First-principles data

Compound  Symmetry  Functional  Remark  Result
NaAgBaSe₂  Cmme, No. 67  HSE12+SOC  -  cell volume 542.2 Å³; number of formula units Z 4
α-PbO2-type germanium oxide  Pbcn, No. 60  r2SCAN+rVV10  -  volume of the conventional unit cell (12 atoms) 108.8 Å³
CoFe₄Sb₂Te₂  Cm, No. 8  DFT-r2SCAN  -  conventional cell volume 352.6 Å³; number of atoms in the cell 18
Mo₃WSe₈  Imm2, No. 44  PET-MAD-S 1.6+D3(BJ) (machine-learned potential)  -  volume of the unit cell 498.6 Å³; number of formula units Z 2
InRh₆Ir  P4/mmm, No. 123  DFT-r2SCAN  -  cell volume V 116.1 Å³; number of formula units Z 1
NiNb₄Zr₄  C2/m, No. 12  DFT-r2SCAN  -  conventional cell volume (36 atoms) 700.2 Å³; volume per atom 19.45 Å³
pirquitasite (AZTS)  I-4, No. 82  PET-MAD-S 1.6 (machine-learned potential)  -  cell volume V (16 atoms) 368.4 Å³
rock-salt sodium iodide  -  PW91  -  unit cell volume (8 atoms) 278.5 Å³; volume per atom 34.82 Å³
Co₄NbTa₃Ge₄  P-43m, No. 215  SG4  -  cell volume V (12 atoms) 179.6 Å³; volume per atom 14.97 Å³
GaBSbAs  Pmm2, No. 25  MACE-MPA-0 (machine-learned potential)  doubtful: it relaxed to a cell whose proportions differ from the given one's by over 8%  unit cell volume 81.84 Å³; number of atoms in the cell 4
Hg₃Se₂Te  Imm2, No. 44  SevenNet-l3i5 (machine-learned potential)  -  unit cell volume 394.3 Å³; number of atoms in the cell 12
ZrHf₃N₄  Pm-3m, No. 221  DFT-PBEsol  -  unit cell volume 92.11 Å³; number of formula units Z 1
Li₂TeI₃Br₃  Cm, No. 8  MACE-MPA-0+D3(BJ) (machine-learned potential)  -  volume of the conventional unit cell (Z = 2) 561.5 Å³
Na4Y2ScInSe8  C2/m  MACE-MPA-0 (machine-learned potential)  -  unit cell volume (Z = 2) 807.2 Å³
CuKSe  P6₃/mmc, No. 194  DFT-r2SCAN  -  cell volume V 144.4 Å³; number of atoms in the cell 6
Ca3Ti3Cu4  Amm2  DFT-r2SCAN  -  conventional cell volume 860.4 Å³; number of atoms in the cell 40
TiCrSe₄  P2/m, No. 10  DFT-r2SCAN  -  cell volume V 132.4 Å³; number of formula units Z 1
FeAl  Pm-3m  rev-vdW-DF2  -  unit cell volume (2 atoms) 23.36 Å³
ReNF₄  P1, No. 1  r2SCAN+rVV10  -  unit cell volume (18 atoms) 264.2 Å³
CsAlSe2  C2/c  r2SCAN+rVV10  -  unit cell volume 2006 Å³; number of formula units Z 16
ZnMgO₂  R-3m, No. 166  SevenNet-l3i5 (machine-learned potential)  -  volume of the unit cell (hexagonal axes, 24 atoms) 238.0 Å³
TiSr₂₄Ge₇O₄₀  Imm2, No. 44  r2SCANh  -  unit-cell volume (144 atoms) 2127 Å³
Zr₂PbO₂  I4/mmm, No. 139  DFT-r2SCAN  -  volume of the conventional unit cell (Z = 2) 163.0 Å³
Bi2OS2  P4/nmm  r2SCAN+D3(BJ)  -  conventional cell volume 216.6 Å³; number of atoms in the cell 10